Computed values

With DFT (PBEsol), we obtain for Pb7HgSe7Te in P3m1 a unit cell volume (16 atoms) of 559.0 Å³.
With DFT (PBEsol), we obtain for BeGa2O4 in I-42d a volume of the unit cell of 281.7 Å³, a number of atoms in the cell of 28 and a volume per atom of 10.06 Å³.